First-principles data

Task: estimate the r2SCAN meta-GGA result for B1 NaH.
Answer: average partial charge on sodium by Bader partitioning 0.83 e and average partial charge on hydrogen by Bader partitioning -0.83 e